crystal, space group, case, functional, remark, result
orthorhombic TiSiC2, Ima2, -, PBE, -, hole mass (harmonic mean over directions) 1.636 m_e
rocksalt lithium iodide, -, (001) in-plane biaxial strain of +0.75%, PBEsol, doubtful, hole mass (harmonic mean over directions) 0.784 m_e
monoclinic Li4ZrTiO6, C2, -, PBEsol, doubtful, hole mass (harmonic mean over directions) 1.248 m_e
rock-salt SrS, Fm-3m, +1.5% biaxial strain in the (001) plane, PBEsol, -, "hole mass (harmonic mean over directions) 0.510 m_e; shear modulus (Hill average) 32.85 GPa; Young's modulus (Hill average) 80.12 GPa; energy relative to the unstrained cell 4.657 meV/atom; mean in-plane stress, positive in tension 1.841 GPa"
cubic boron monoarsenide, F-43m, (111) in-plane biaxial strain of +0.8%, BLYP, -, "hole mass (harmonic mean over directions) 0.235 m_e; energy relative to the unstrained cell 1.738 meV/atom; mean in-plane stress, positive in tension 2.425 GPa"
tetragonal GeSn2N4, I-42d, -, LDA, -, hole mass (harmonic mean over directions) 1.512 m_e
MgZnO2, P4/mmm, -, AM05, -, hole mass (harmonic mean over directions) 0.738 m_e
monoclinic Mg4TeSe3, Cm, -, LDA, doubtful, hole mass (harmonic mean over directions) 0.542 m_e